When Ta$_4$Pt$_2$C in Fd$\bar{3}$m is calculated with DFT-r2SCAN, the field gradient Vzz (C) is 0.20 ×10²¹ V/m² and the field gradient's asymmetry (C) is 0.00.

We ran DFT-r2SCAN on ZrNiCu in Cmcm and found that its field gradient Vzz (Zr) is -3.05 ×10²¹ V/m², its field gradient's asymmetry (Zr) is 0.63, its quadrupole coupling size (Zr) is 13.0 MHz, its highest NQR line (Zr) is 3.66 MHz, its field gradient Vzz (Ni) is 2.61 ×10²¹ V/m² and its field gradient's asymmetry (Ni) is 0.60.

When Y$_2$AtBr$_2$ in C2/m is calculated with r2SCAN+rVV10, the field gradient Vzz (At) is 33.4 ×10²¹ V/m² and the field gradient's asymmetry (At) is 0.01.

We ran r2SCAN+U+rVV10 on Cs$_2$PbCrBr$_6$ in I4/mmm and found that its field gradient Vzz (Cr) is 9.90 ×10²¹ V/m², its field gradient's asymmetry (Cr) is 0.00, its quadrupole coupling size (Cr) is 35.9 MHz and its highest NQR line (Cr) is 18.0 MHz.

We ran DFT-r2SCAN on ScMg$_3$Pt$_4$ in Pmma and found that its field gradient Vzz (Sc) is 1.51 ×10²¹ V/m², its field gradient's asymmetry (Sc) is 0.58, its quadrupole coupling size (Sc) is 8.04 MHz and its highest NQR line (Sc) is 1.66 MHz.

When Ca$_4$Hg$_3$Sb in I4/mmm is calculated with DFT-r2SCAN, the field gradient Vzz (Ca) is 0.17 ×10²¹ V/m², the field gradient's asymmetry (Ca) is 0.80, the quadrupole coupling size (Ca) is 0.165 MHz, the highest NQR line (Ca) is 0.033 MHz, the field gradient Vzz (Sb) is -4.32 ×10²¹ V/m² and the field gradient's asymmetry (Sb) is 0.00.

We ran DFT-r2SCAN on MgTa$_2$Rh$_3$Sb$_3$ in Cc and found that its field gradient Vzz (Mg) is -0.30 ×10²¹ V/m², its field gradient's asymmetry (Mg) is 0.66, its quadrupole coupling size (Mg) is 1.46 MHz and its highest NQR line (Mg) is 0.409 MHz.

We ran r2SCAN+rVV10 on Cd3In2Se6 in R3 and found that its field gradient Vzz (Cd) is -7.84 ×10²¹ V/m² and its field gradient's asymmetry (Cd) is 0.28.

When HfVO$_4$ in P2/c is calculated with r2SCAN+U, the field gradient Vzz (Hf) is -16.1 ×10²¹ V/m², the field gradient's asymmetry (Hf) is 0.73, the quadrupole coupling size (Hf) is 1309 MHz, the highest NQR line (Hf) is 265 MHz, the field gradient Vzz (V) is 4.73 ×10²¹ V/m² and the field gradient's asymmetry (V) is 0.49.

We ran DFT-r2SCAN on Pd2InAl in P4/mmm and found that its field gradient Vzz (In) is -4.62 ×10²¹ V/m², its field gradient's asymmetry (In) is 0.00, its quadrupole coupling size (In) is 86.3 MHz, its highest NQR line (In) is 14.4 MHz, its field gradient Vzz (Al) is 0.71 ×10²¹ V/m² and its field gradient's asymmetry (Al) is 0.00.

When Ag$_3$RhF$_7$ in Cm is calculated with DFT-r2SCAN, the field gradient Vzz (Rh) is -4.15 ×10²¹ V/m² and the field gradient's asymmetry (Rh) is 0.29.

When Pd$_2$Ag$_5$Au$_5$ in C2/m is calculated with DFT-r2SCAN, the field gradient Vzz (Pd) is 1.63 ×10²¹ V/m², the field gradient's asymmetry (Pd) is 0.28, the quadrupole coupling size (Pd) is 26.0 MHz and the highest NQR line (Pd) is 7.68 MHz.

We ran DFT-r2SCAN on Mg3Cu4Al2 in C2/m and found that its field gradient Vzz (Al) is 4.41 ×10²¹ V/m², its field gradient's asymmetry (Al) is 0.30, its quadrupole coupling size (Al) is 15.6 MHz and its highest NQR line (Al) is 4.61 MHz.

We ran DFT-r2SCAN on In$_2$SiF$_6$ in P$\bar{3}$m1 and found that its field gradient Vzz (F) is 11.0 ×10²¹ V/m² and its field gradient's asymmetry (F) is 0.17.

When Rb2Sn(IO3)6 in R-3 is calculated with DFT-r2SCAN, the field gradient Vzz (Rb) is 3.00 ×10²¹ V/m², the field gradient's asymmetry (Rb) is 0.00, the quadrupole coupling size (Rb) is 9.70 MHz, the highest NQR line (Rb) is 4.85 MHz, the field gradient Vzz (Sn) is -1.22 ×10²¹ V/m² and the field gradient's asymmetry (Sn) is 0.00.

We ran r2SCAN+rVV10 on (O2)PbF5 in P-1 and found that its field gradient Vzz (Pb) is 31.2 ×10²¹ V/m², its field gradient's asymmetry (Pb) is 0.35, its field gradient Vzz (O) is -16.1 ×10²¹ V/m², its field gradient's asymmetry (O) is 0.29, its quadrupole coupling size (O) is 9.97 MHz and its highest NQR line (O) is 2.94 MHz.

When Ba$_3$BiFe$_2$O$_9$ in P$\bar{3}$m1 is calculated with r2SCAN+U, the field gradient Vzz (Bi) is -0.96 ×10²¹ V/m², the field gradient's asymmetry (Bi) is 0.00, the quadrupole coupling size (Bi) is 9.83 MHz, the highest NQR line (Bi) is 1.64 MHz, the field gradient Vzz (Fe) is 0.05 ×10²¹ V/m² and the field gradient's asymmetry (Fe) is 0.00.

We ran DFT-r2SCAN on BaMg(CO3)2 in R-3c and found that its field gradient Vzz (Ba) is 2.77 ×10²¹ V/m², its field gradient's asymmetry (Ba) is 0.00, its quadrupole coupling size (Ba) is 15.8 MHz, its highest NQR line (Ba) is 7.89 MHz, its field gradient Vzz (Mg) is 0.163 ×10²¹ V/m² and its field gradient's asymmetry (Mg) is 0.00.

When Y$_3$PdAl$_3$Si$_2$ in P$\bar{6}$2m is calculated with DFT-r2SCAN, the field gradient Vzz (Y) is -1.43 ×10²¹ V/m², the field gradient's asymmetry (Y) is 0.36, the field gradient Vzz (Pd) is 0.52 ×10²¹ V/m², the field gradient's asymmetry (Pd) is 0.00, the quadrupole coupling size (Pd) is 8.37 MHz and the highest NQR line (Pd) is 2.51 MHz.

We ran r2SCAN+rVV10 on BaAgAuGeSe4 in C2 and found that its field gradient Vzz (Ag) is -15.2 ×10²¹ V/m², its field gradient's asymmetry (Ag) is 0.03, its field gradient Vzz (Ba) is 5.30 ×10²¹ V/m², its field gradient's asymmetry (Ba) is 0.50, its quadrupole coupling size (Ba) is 30.2 MHz and its highest NQR line (Ba) is 15.7 MHz.

When Na$_4$Ce$_3$MnSe$_8$ in R$\bar{3}$m is calculated with r2SCAN+rVV10, the field gradient Vzz (Mn) is 0.44 ×10²¹ V/m², the field gradient's asymmetry (Mn) is 0.00, the quadrupole coupling size (Mn) is 3.53 MHz and the highest NQR line (Mn) is 1.06 MHz.

When Sc$_6$Ge$_2$SiS$_3$ in C2/m is calculated with DFT-r2SCAN, the field gradient Vzz (Ge) is -3.30 ×10²¹ V/m², the field gradient's asymmetry (Ge) is 0.08, the quadrupole coupling size (Ge) is 15.6 MHz, the highest NQR line (Ge) is 2.60 MHz, the field gradient Vzz (Si) is -1.20 ×10²¹ V/m² and the field gradient's asymmetry (Si) is 0.21.

We ran DFT-r2SCAN on Nb$_6$WGa in Pm$\bar{3}$ and found that its field gradient Vzz (Nb) is 13.4 ×10²¹ V/m², its field gradient's asymmetry (Nb) is 0.88, its quadrupole coupling size (Nb) is 104 MHz, its highest NQR line (Nb) is 16.2 MHz, its field gradient Vzz (W) is 0.00 ×10²¹ V/m² and its field gradient Vzz (Ga) is 0.00 ×10²¹ V/m².

When Na$_4$Au$_2$SbAs in Amm2 is calculated with DFT-r2SCAN, the field gradient Vzz (Sb) is -13.4 ×10²¹ V/m², the field gradient's asymmetry (Sb) is 0.34, the quadrupole coupling size (Sb) is 176 MHz, the highest NQR line (Sb) is 51.6 MHz, the field gradient Vzz (As) is -9.43 ×10²¹ V/m² and the field gradient's asymmetry (As) is 0.11.

We ran r2SCAN+rVV10 on LiBaAuSe$_2$ in Cmme and found that its field gradient Vzz (Li) is -0.058 ×10²¹ V/m², its field gradient's asymmetry (Li) is 0.55, its quadrupole coupling size (Li) is 0.056 MHz, its highest NQR line (Li) is 0.029 MHz, its field gradient Vzz (Ba) is -1.43 ×10²¹ V/m² and its field gradient's asymmetry (Ba) is 0.63.

We ran DFT-r2SCAN on MoFeP in Pnma and found that its field gradient Vzz (P) is 0.45 ×10²¹ V/m² and its field gradient's asymmetry (P) is 1.

When LuCo$_6$Ge$_6$ in P6/mmm is calculated with DFT-r2SCAN, the field gradient Vzz (Lu) is -7.28 ×10²¹ V/m², the field gradient's asymmetry (Lu) is 0.00, the quadrupole coupling size (Lu) is 614 MHz, the highest NQR line (Lu) is 132 MHz, the field gradient Vzz (Co) is -1.99 ×10²¹ V/m² and the field gradient's asymmetry (Co) is 0.38.

When AgNTi3 in Pm-3m, No. 221 is calculated with DFT-r2SCAN, the field gradient Vzz (N) is 0.02 ×10²¹ V/m².

We ran r2SCAN+U on Cs$_4$In$_3$PuBr$_{12}$ in Im$\bar{3}$m and found that its field gradient Vzz (Cs) is 1.26 ×10²¹ V/m², its field gradient's asymmetry (Cs) is 0.03, its quadrupole coupling size (Cs) is 0.105 MHz, its highest NQR line (Cs) is 0.022 MHz, its field gradient Vzz (In) is 6.56 ×10²¹ V/m² and its field gradient's asymmetry (In) is 0.01.

We ran r2SCAN+rVV10 on Ag2Ba2CeS5 in C2/m, No. 12 and found that its field gradient Vzz (Ag) is 6.32 ×10²¹ V/m², its field gradient's asymmetry (Ag) is 0.29, its field gradient Vzz (Ba) is 7.44 ×10²¹ V/m², its field gradient's asymmetry (Ba) is 0.26, its quadrupole coupling size (Ba) is 42.4 MHz and its highest NQR line (Ba) is 21.5 MHz.

When Na$_4$ScRh$_3$O$_8$ in R$\bar{3}$m is calculated with DFT-r2SCAN, the field gradient Vzz (Sc) is 2.52 ×10²¹ V/m², the field gradient's asymmetry (Sc) is 0.00, the quadrupole coupling size (Sc) is 13.4 MHz, the highest NQR line (Sc) is 2.87 MHz, the field gradient Vzz (Rh) is -2.15 ×10²¹ V/m² and the field gradient's asymmetry (Rh) is 0.34.

When C$_{16}$H$_{17}$NO$_2$ in P$\bar{1}$ is calculated with r2SCAN+rVV10, the field gradient Vzz (N) is -6.08 ×10²¹ V/m², the field gradient's asymmetry (N) is 0.07, the quadrupole coupling size (N) is 3.00 MHz and the highest NQR line (N) is 2.30 MHz.